First-principles data

[SG4] BeCu2I4 in I-42m (remark: doubtful: it includes the strain energy of another functional's geometry): formation enthalpy = -0.4 eV per atom
[HSE06] CsRb2I3 in P-3m1: formation enthalpy = -1.7 eV per atom
[r²SCAN+rVV10] C6H11N3O6 in P-1: formation enthalpy = -0.4 eV per atom
[r²SCAN+rVV10] Sc2NCl2 in R-3m: formation enthalpy = -2.3 eV per atom